Computed values

the Boltzmann equation for a metal (on r²SCAN's electron-phonon coupling, with PBEsol's spin-orbit correction) run on ZnAuRb (P-3m1), spin-orbit: if heavy finished: phonon-limited electrical resistivity at room temperature (r2SCAN, including any spin-orbit correction) = 37.63 micro-ohm cm, electron-phonon resistivity at room temperature along the direction of highest conductivity = 25.25 micro-ohm cm, electrical resistivity anisotropy ratio (max/min) = 75.55, electronic mean free path ℓ at room temperature from r²SCAN, with any spin–orbit coupling correction included = 7.9 nm, electron Drude lifetime τD at room temperature from r2SCAN, with spin–orbit correction if any = 8.4 fs, electrical resistivity of a square nanowire 8 nm wide at room temperature (r2SCAN, with any SOC correction) = 39.4 micro-ohm cm
phonons alone in r²SCAN, at 300 K run on Y3C12As2 (P-3m1), spin-orbit: if heavy finished: phonon-limited electrical resistivity at room temperature (r2SCAN, including any spin-orbit correction) = 16.38 micro-ohm cm, electronic mean free path ℓ at room temperature from r²SCAN, with any spin–orbit coupling correction included = 14.6 nm